Cd2Sn2Se3Te [Amm2] by rVV10 → conventional cell volume (16 atoms) 451.4 Å³
1T-LiTiS2 by HSE06 hybrid DFT → unit cell volume 66.12 Å³, number of formula units Z 1, volume per atom 16.53 Å³
Cu2ZnSnO4 [C2/m] by rigid-ion Morse (force field) → unit cell volume (16 atoms) 194.6 Å³
A15 Cr3Si by OFR2 → cell volume V (8 atoms) 88.59 Å³
Cu2In [R3m] by r2SCAN meta-GGA → conventional cell volume (hexagonal axes, Z = 3) 140.1 Å³, volume per atom 15.57 Å³
KLiCdO2 [C2/m] by DFT-LDA → conventional cell volume (Z = 4) 288.8 Å³, volume per atom 14.44 Å³
Ge3CdS2Te2 [P4/mmm] by PET-MAD-S 1.6 (machine-learned potential) → unit cell volume 191.6 Å³, number of atoms in the cell 8
Hf2TiMoN2 [Amm2] by PET-OMat-S (machine-learned potential) → cell volume (12 atoms) 166.3 Å³
LaCuAl3 [Fmm2] by MACE-MPA-0 (machine-learned potential) → unit cell volume 395.7 Å³, number of atoms in the cell 20, volume per atom 19.79 Å³
CoNi2Cu [Cmmm] by MACE-MPA-0 (machine-learned potential) → volume of the conventional unit cell (Z = 2) 89.22 Å³
AgVS2 [C2/m] by GGA-PBEsol → volume of the unit cell 131.1 Å³, number of formula units Z 2
Hf2TeSe5 [Pm] by BEEF-vdW → volume of the unit cell 212.2 Å³, number of formula units Z 1
Ag2VPO6 [C2/m] by HSE06 hybrid DFT → unit-cell volume (40 atoms) 504.3 Å³
NaTa3O8 [P21/c] by r2SCAN meta-GGA → cell volume V (Z = 4) 580.8 Å³
Zn2Ga2Sn [I4/mmm] by r2SCAN meta-GGA → cell volume V 187.5 Å³, number of atoms in the cell 10
ScWO4 [Cmmm] by GGA-PBEsol → unit cell volume (Z = 2) 137.9 Å³